DFT results

crystal  space group  functional  result
NpPb<sub>2</sub>SrO<sub>6</sub>  R3  r2SCAN  conventional cell volume (hexagonal axes, 30 atoms) 500.7 Å³
Pd<sub>7</sub>Ti  I4/mmm  r2SCAN  conventional cell volume (16 atoms) 237.7 Å³
SmScO3  Ibca  r2SCAN  conventional cell volume (Z = 16) 1126 Å³
LiBa2PaS5  Cmc21  r2SCAN+rVV10  conventional cell volume (36 atoms) 942.5 Å³
ZnCuAgSiS<sub>4</sub>  I-4  PET-OMAD-S+D3(BJ) (machine-learned potential)  conventional cell volume 292.1 Å³; number of atoms in the cell 16
WPt2  I4/mmm  LDA  conventional cell volume 90.40 Å³; number of formula units Z 2
YSc<sub>2</sub>N<sub>3</sub>  Cmcm  HISS+SOC  conventional cell volume (24 atoms) 297.4 Å³
BiNdBa<sub>2</sub>O<sub>6</sub>  P2<sub>1</sub>/c  PBE  conventional cell volume 342.2 Å³; number of atoms in the cell 20
Al<sub>2</sub>Ga<sub>3</sub>InN<sub>6</sub>  R3  PET-OMAD-S (machine-learned potential)  conventional cell volume (hexagonal axes, Z = 3) 420.2 Å³
Ta2O5(CO2)  P21/c  r2SCAN+rVV10  conventional cell volume (Z = 8) 1001 Å³; volume per atom 12.51 Å³
In4Al3GaO12  R3  MACE-MPA-0 (machine-learned potential)  conventional cell volume (hexagonal axes) 646.8 Å³; number of formula units Z 3; volume per atom 10.78 Å³
Cu3In3SiSe8  P-4  r2SCAN+SOC  conventional cell volume 371.1 Å³; number of formula units Z 1; volume per atom 24.74 Å³
Ti2TaNbCu8  C2/m  r2SCAN  conventional cell volume 316.9 Å³; number of formula units Z 2; volume per atom 13.21 Å³
TiHfPb<sub>2</sub>O<sub>6</sub>  P4/mmm  LDA  conventional cell volume 127.1 Å³; number of formula units Z 1
SeTe<sub>2</sub>  P1  LDA  conventional cell volume (6 atoms) 173.2 Å³
KNO<sub>2</sub>  Cm  r2SCAN  conventional cell volume (Z = 2) 144.6 Å³
FeOF  P2<sub>1</sub>/c  HSE06  conventional cell volume (Z = 4) 146.5 Å³; volume per atom 12.21 Å³
AuNi<sub>6</sub>La<sub>12</sub>  Im-3  r2SCAN  conventional cell volume (Z = 2) 1030 Å³
Ga4GeAs2Te  I-42m  r2SCAN+rVV10  conventional cell volume (Z = 2) 388.2 Å³; volume per atom 24.26 Å³
PtRh<sub>4</sub>La<sub>2</sub>B<sub>4</sub>  Fmmm  r2SCAN  conventional cell volume (44 atoms) 637.1 Å³
Mo<sub>2</sub>Ti<sub>4</sub>C<sub>3</sub>Sb<sub>3</sub>  C2/c  r2SCAN  conventional cell volume (Z = 4) 713.3 Å³; volume per atom 14.86 Å³
Pb<sub>2</sub>SeTe  P-4m2  PBE  conventional cell volume 179.1 Å³; number of formula units Z 1
CsSrCO3F  P-6m2  HSE06  conventional cell volume (7 atoms) 125.0 Å³
GaAgFr<sub>2</sub>F<sub>6</sub>  Fm-3m  PBEsol  conventional cell volume (40 atoms) 694.3 Å³
Si9C7  R3m  BEEF-vdW  conventional cell volume (hexagonal axes, 48 atoms) 552.3 Å³
Ba<sub>2</sub>AsNbO<sub>6</sub>  P4/mmm  MACE-MPA-0 (machine-learned potential)  conventional cell volume (Z = 1) 146.9 Å³; volume per atom 14.70 Å³
ThPbO<sub>4</sub>  P2<sub>1</sub>/c  HSE06+D3  conventional cell volume 338.6 Å³; number of formula units Z 4
YSbO4  P2/c  MACE-MPA-0+D3(BJ) (machine-learned potential)  conventional cell volume (12 atoms) 154.0 Å³; volume per atom 12.83 Å³
Tl2SeO4  Pnma  r2SCAN+D4  conventional cell volume (Z = 4) 516.0 Å³
Co2HfSi2  Fmmm  r2SCAN-L  conventional cell volume (20 atoms) 262.5 Å³
SrCa3Ir2Ag2N2  Pmna  PET-MAD-S 1.6 (machine-learned potential)  conventional cell volume 409.9 Å³; number of formula units Z 2; volume per atom 20.49 Å³
GaInSc<sub>2</sub>S<sub>6</sub>  P-3m1  PBE  conventional cell volume 228.7 Å³; number of formula units Z 1